Calculated properties

Compound  Symmetry  System  Theory  Result
tetragonal AuTiZr₂  P4/mmm, #123  (110) surface, 4.4 Å slab  vdW-DF  computed band gap 0.00 eV
Cu₃Al(001) [Pmmn] covered by Pr(0001) [P6₃/mmc]  -  -  r²SCAN+rVV10  work per unit area to separate the interface into two free surfaces 2.55 J m⁻²; minimum distance across the interface d_min 2.73 Å; work function difference (Pr minus Cu₃Al) -1.50 eV
orthorhombic AlNiNb  Imma, #74  -  DFT (r2SCAN)  ⟨q_Bader⟩(Nb) 0.68 e; ⟨q_Bader⟩(Ni) -1.68 e; ⟨q_Bader⟩(Al) 1.00 e
rhombohedral Sn₂ZnNi₄Y  R-3m, #166  -  DFT (r2SCAN)  incompressibility 117 GPa
potassium chloride (KCl)  -  Schottky pair, rock-salt  RPA+ on r²SCAN's orbitals  formation energy at infinite separation (fully ionized defects) 2.47 eV
orthorhombic Cu₃SrO₄  Cmmm, #65  -  r²SCAN and HSE06  static k value 9.2
triclinic Ti₄Cr₂O₁₁  P-1, #2  -  r²SCAN+U  NN Ti–O separation 1.87 Å; NN Cr–O separation 1.93 Å
monoclinic CaSbF₅  Cc, #9  -  r²SCAN shifted to the HSE06 gap  photon energy at which the direct absorption coefficient reaches 1 μm⁻¹ 6.35 eV; computed onset–gap separation (E_onset − E_gap) 0.30 eV; photon energy at which the direct absorption coefficient reaches 10 μm⁻¹ 6.51 eV; direct-transition absorption coefficient α(589 nm) 0.00 per μm; theoretical maximum power conversion efficiency of a 0.5 μm thick solar cell from direct absorption 0.0 %
rhombohedral Bi₂BaTe₄  R-3m, #166  -  DFT (LDA)  lowest q = 0 optical phonon frequency ν_opt (minus sign if imaginary) 30.84 cm^-1
tetragonal SnMoHf  I4mm, #107  -  DFT (r2SCAN)  Mo quadrupolar coupling constant CQ (absolute value) 4.07 MHz; highest NQR transition frequency for Mo 1.22 MHz; electric field gradient Vzz at Sn -6.08 ×10²¹ V/m²; tin electric field gradient (EFG) asymmetry parameter 0.00
cubic PdCo₄Ta  F-43m, #216  -  DFT (r2SCAN)  spectral reflectance R(λ) at 450 nm 57 %; spectral reflectance R(λ) at 550 nm 52 %; spectral reflectance R(λ) at 633 nm 60 %; spectral reflectance R(λ) at 650 nm 62 %
Cu2Ag7  I4/mmm  -  DFT (r2SCAN)  real part of the dielectric constant at a wavelength of 633 nm -16; ε″(633 nm) 2.5